Calculated properties

r2SCAN+rVV10 run on Sr3PBr3 (I4132) finished: ΔEf = -2.1 eV/atom
r2SCAN+rVV10 run on Mg2HgTe3 (I-4m2) finished: ΔEf = -0.7 eV/atom
r2SCAN+rVV10 run on C18H12B2O4 (P21212) finished: ΔEf = -0.3 eV/atom
HSE06 run on Lu3GaN (Pm-3m, No. 221) (remark: doubtful: it includes the strain energy of another functional's geometry) finished: ΔEf = -1.0 eV/atom
r2SCAN+D3(BJ) run on ReWS3Se (P3m1, No. 156) finished: ΔEf = -0.6 eV/atom
mBEEF run on Ga3Al4P3As4 (R3m, No. 160) (remark: doubtful: it includes the strain energy of another functional's geometry) finished: ΔEf = -0.6 eV/atom
r2SCAN+rVV10 run on CuAuIn2Te4 (I-4) finished: ΔEf = -0.3 eV/atom
r²SCAN run on YMn2Co (Cmcm) finished: ΔEf = 0.0 eV/atom
r²SCAN run on Ca3MgAg (P21/m, No. 11) finished: ΔEf = -0.1 eV/atom
r²SCAN run on LiBa5GaN3F5 (Pnma) finished: ΔEf = -2.5 eV/atom
r²SCAN run on Rb2AgCaF6 (P4/mmm) finished: ΔEf = -2.9 eV/atom
SevenNet-l3i5 (machine-learned potential) run on SrZn2PbTe4 (P2/m, No. 10) finished: ΔEf = -0.6 eV/atom
PBEsol+SOC run on Cd3HgSTe3 (P3m1, No. 156) (remark: doubtful: it includes the strain energy of another functional's geometry) finished: ΔEf = -0.3 eV/atom
PBEsol run on K3BSb2 (C2/c, No. 15) finished: ΔEf = -0.1 eV/atom
r²SCAN run on Fe6SiB2 (Immm, No. 71) finished: ΔEf = -0.2 eV/atom
r²SCAN run on VMo (Imma, No. 74) finished: ΔEf = -0.1 eV/atom
r²SCAN run on HgInAlTe4 (I-4, No. 82) finished: ΔEf = -0.4 eV/atom
r²SCAN run on Y2Pd5Pt5 (Pmmm, No. 47) finished: ΔEf = -0.7 eV/atom
r²SCAN run on PtSe (P42/mmc, No. 131) finished: ΔEf = -0.4 eV/atom
r2SCAN+rVV10 run on Ti3SSe2Te3 (P3m1, No. 156) finished: ΔEf = -1.1 eV/atom
HSE06 run on Sr2Y2O4IBr (P4mm, No. 99), 1:1 superlattice finished: ΔEf = -3.0 eV/atom
r²SCAN run on Ag2HgGeO4 (Fmm2) finished: ΔEf = -0.8 eV/atom
PBEsol run on rock-salt ThC (Fm-3m) finished: ΔEf = -0.3 eV/atom [measured: formation enthalpy -29.6 kcal/mol (single crystal, 298 K)]
r²SCAN run on LaAgIn (P-6m2, No. 187) finished: ΔEf = -0.5 eV/atom